Calculated properties

Formula & Space group & Case & Functional & Remark & Result & experiment \\
\hline
SrMnPtO6 & P312 & - & r2SCAN meta-GGA & - & bulk over shear modulus 2.41; longitudinal sound speed 5.24 km/s; transverse sound speed 2.71 km/s; mean sound speed 3.03 km/s; Debye temperature 381 K; minimum lattice thermal conductivity 1.1 W/(m K) & - \\
Y2O2(O2) & C2/m & Cl on O's site, site 4i at 0.41 0 0.56 & r²SCAN with HSE06 band edges & - & emission width at 300 K (electron capture at charge 0) 0.74 eV & - \\
LaZnC & C2/m & - & r2SCAN meta-GGA & - & shear modulus 16.6 GPa; Young's modulus 45.8 GPa; Poisson ratio 0.38; density 5.88 g/cm³; hydrostatic bulk modulus 61.4 GPa; universal anisotropy index 3.4 & - \\
B33 HfNi & - & - & r2SCAN meta-GGA & - & magnetic moment 0.0 μB per atom & - \\
PtS & P4$_2$/mmc & (001)-plane biaxial strain: -0.75% & HSE06@PBE & - & computed band gap 1.5 eV & unstrained PtS (tetragonal, B17, P42/mmc): optical gap 0.8 eV (polycrystal) \\
PdNi$_2$ & P$\bar{3}$m1 & - & PBEsol+DMFT & - & largest lasting moment of a d shell in the paramagnet 0.485 μB; largest instantaneous moment of a d shell 1.051 μB; mass enhancement of the quasiparticles 2.753 & - \\
Cu$_2$CdSiS$_4$ & I$\bar{4}$2m & - & r2SCAN meta-GGA & - & rms displacement at 298 K (Cu, c) 0.129 Å; rms displacement at 298 K (Cu, perpendicular to c) 0.125 Å; rms displacement at 298 K (Cd, c) 0.132 Å; rms displacement at 298 K (Cd, perpendicular to c) 0.113 Å; rms displacement at 298 K (Si, c) 0.083 Å; rms displacement at 298 K (Si, perpendicular to c) 0.084 Å & - \\
C$_3$H$_5$N$_5$O & P2$_1$/c & - & r²SCAN+rVV10 & - & electrons per atom (filled shells, C 2p) 1.8; band centre from the valence band top (filled shells, C 2p) -5.64 eV; electrons per atom (filled shells, H 1s) 0.5; band centre from the valence band top (filled shells, H 1s) -7.88 eV; electrons per atom (filled shells, O 2p) 4.7; band centre from the valence band top (filled shells, O 2p) -3.12 eV & - \\
La$_4$Bi$_2$SeS & Imma & - & r²SCAN+rVV10 & - & mean Bader basin volume (La) 24.3 Å³; mean Bader basin volume (Bi) 44.3 Å³; mean Bader basin volume (Se) 33.8 Å³; mean Bader basin volume (S) 30.9 Å³ & - \\
Ta$_2$Mo & I4/mmm & - & revTPSS & - & density 15.09 g/cm³; states at Fermi level 0.93 per eV per atom & - \\
GaS & P$\bar{6}$m2 & holes & r²SCAN+SOC & - & Seebeck coefficient at 300 K (doping 1e+18 per cm³) 498 μV/K; Seebeck coefficient at 300 K (doping 1e+19 per cm³) 302 μV/K; Seebeck coefficient at 300 K (doping 1e+20 per cm³) 123 μV/K & - \\
La$_3$Mg$_2$Ga & P$\bar{3}$m1 & - & HSE06 hybrid DFT & - & volume 30 Å³ per atom & - \\
BaSrZnTeO$_6$ & Cm & - & SG4 & doubtful & mean electronic relative permittivity 4.588; long-wavelength refractive index (mean over directions) 2.142 & - \\
Pt5Au & Cmmm & - & GGA-PBEsol & - & reflectance at 589 nm 72.86 %; refractive index at 589 nm 1.945; refractive index at 193 nm 1.527; extinction coefficient at 193 nm 1.263 & - \\
CrOCl & Pmmn & temp. 600 K & r²SCAN+U+rVV10 & - & frequency below which heat is carried (50%) 92 cm-1; frequency below which heat is carried (90%) 292 cm-1 & - \\
C$_{14}$H$_2$F$_{10}$N$_2$O$_2$ & P2$_1$/c & - & r²SCAN+rVV10 & - & energy above hull 290 meV/atom; cohesive energy 5.32 eV/atom; density 2.12 g/cm³ & - \\